At the r2SCAN level, a neutral nitrogen monovacancy (VN) in LiNbN2 (No. 62) shows a change of the net moment by a vacancy of 0.00 μB.